Calculated properties

Within rVV10, LiScNiPb (F-43m) is found to have a volume of the unit cell of 270.1 Å³ and a number of atoms in the cell of 16.